According to r2SCAN, the tantalum niobium selenide TaNbSe3 (P2_1/m) has an interband part of Im ε(ω) at a photon energy of 0.5 eV of 28, an interband part of Im ε(ω) at a photon energy of 0.75 eV of 21, an interband part of Im ε(ω) at a photon energy of 1 eV of 15, an interband part of Im ε(ω) at a photon energy of 1.25 eV of 11, an interband part of Im ε(ω) at a photon energy of 1.5 eV of 7.8 and an interband part of Im ε(ω) at a photon energy of 2 eV of 8.8.
According to r2SCAN, CdPbTeO6 (P312) has a minimum optical phonon frequency ω_min at the Γ point (imaginary modes negative) of 69.53 cm⁻¹.